Q: What does HSE06 hybrid DFT give for BaScAu₂ (P4/mmm) (remark: without LO-TO splitting)?
A: The highest optical phonon frequency at Γ is 180 cm^-1.

Task: estimate the r2SCAN+rVV10 result for Bi₂Se₃ (0001) deposited on Li₃As (0001).
Answer: separation work 0.613 J/m2, closest atomic contact across the interface 2.91 Å and interface dipole Δ 1.95 eV

Q: What does an estimate of Ce³⁺'s light (r2SCAN+U ΔSCF and a learned potential's force constants, scaled to measurement) give for SrCaBN₂Cl (Pnma)?
A: The estimated Ce³⁺ 5d→4f emission energy is 2.33 eV.

Task: estimate the r2SCAN+rVV10 result for C₁₅H₉NO₂ (P-1).
Answer: mean net atomic charge of C from Bader analysis 0.19 e, mean net atomic charge of H from Bader analysis 0.07 e, mean net atomic charge of O from Bader analysis -1.13 e and mean net atomic charge of N from Bader analysis -1.26 e

Task: estimate the r2SCAN meta-GGA result for PtSiP (Pbca).
Answer: E_hull 35 meV per atom, cohesive energy 5.19 eV atom⁻¹, mass per unit volume 8.81 g/cc and DFT+SOC formation energy -0.608 eV atom⁻¹

Task: estimate the r2SCAN meta-GGA result for Ba₂SiS₈O₂₈ (P2₁/c).
Answer: 44 component of the elastic stiffness tensor in Voigt notation 13.0 GPa, 55 component of the elastic stiffness tensor in Voigt notation 11.8 GPa, 66 component of the elastic stiffness tensor in Voigt notation 6.9 GPa, 15 component of the elastic stiffness tensor in Voigt notation -1.6 GPa, 25 component of the elastic stiffness tensor in Voigt notation -2.0 GPa and 35 component of the elastic stiffness tensor in Voigt notation -2.0 GPa

Task: estimate the r2SCAN+rVV10 result for KZrTe₂ (R3m).
Answer: saturation magnetic polarisation Js 0.015 T and electron spin polarisation at εF 7 %

Task: estimate the r2SCAN+rVV10 result for ScIn₃Se₆ (R3).
Answer: net magnetic moment μ 0.00 Bohr magnetons per atom

Task: estimate the r2SCAN meta-GGA result for Y4GeS4 (C2/m).
Answer: bulk modulus B0 61 GPa

Task: estimate the HSE06 hybrid DFT result for the P_Si–C_Si pair in alpha-quartz silicon dioxide (P3₂21).
Answer: binding energy of the complex for Fermi level at the valence band maximum (energy released on pairing) -0.41 eV, binding energy of the complex for Fermi level in the middle of the gap (energy released on pairing) 0.39 eV and binding energy of the complex for neutral pair from neutral constituents (energy released on pairing) 1.30 eV

Q: What does r2SCAN meta-GGA give for V₂RuC (R-3m)?
A: The mean net atomic charge of V from Bader analysis is 1.30 e, the mean net atomic charge of Ru from Bader analysis is -0.87 e and the mean net atomic charge of C from Bader analysis is -1.72 e.

Task: estimate the HSE06 hybrid DFT result for Cu2InGaTe2Se2 (Fmm2) (remark: doubtful).
Answer: electron effective mass 0.08 mₑ